formula & space group & functional & remark & result \\
\hline
LiSrB3S6 & Cc & r2SCAN & signs depend on the cell's orientation & frequency-doubling coefficient d12 4.53 pm/V; frequency-doubling coefficient d11 -3.60 pm/V; frequency-doubling coefficient d32 -1.35 pm/V; frequency-doubling coefficient d33 1.32 pm/V; frequency-doubling coefficient d31 0.84 pm/V; frequency-doubling coefficient d13 0.31 pm/V \\
W2Bi3SbO12 & P1, no. 1 & r2SCAN & signs depend on the cell's orientation & frequency-doubling coefficient d22 11.2 pm/V; frequency-doubling coefficient d16 6.02 pm/V; frequency-doubling coefficient d23 5.90 pm/V; frequency-doubling coefficient d11 -2.35 pm/V; frequency-doubling coefficient d33 -1.45 pm/V; frequency-doubling coefficient d13 -0.55 pm/V \\
Al4C2SeS & I-4 & r2SCAN & signs depend on the cell's orientation & frequency-doubling coefficient d14 -10.5 pm/V; frequency-doubling coefficient d31 0.50 pm/V \\
MoWO6 & R3m, no. 160 & r2SCAN & signs depend on the cell's orientation & frequency-doubling coefficient d33 26.7 pm/V; frequency-doubling coefficient d31 25.5 pm/V; frequency-doubling coefficient d22 15.2 pm/V \\
kalsilite (AlKSiO4) & P63, no. 173 & r2SCAN & signs depend on the cell's orientation & frequency-doubling coefficient d33 0.34 pm/V; frequency-doubling coefficient d31 -0.21 pm/V \\
Ag3AsS4 & Pmn21 & r2SCAN & signs depend on the cell's orientation & frequency-doubling coefficient d33 -60.6 pm/V; frequency-doubling coefficient d32 33.4 pm/V; frequency-doubling coefficient d31 9.30 pm/V \\
Ag2Ba2SeSF2 & P4mm, no. 99 & r2SCAN & signs depend on the cell's orientation & frequency-doubling coefficient d31 1.26 pm/V; frequency-doubling coefficient d33 0.42 pm/V \\
Tl3AsSe3 & R3m & r2SCAN & signs depend on the cell's orientation & frequency-doubling coefficient d31 -65.1 pm/V; frequency-doubling coefficient d33 -45.9 pm/V; frequency-doubling coefficient d22 -19.4 pm/V \\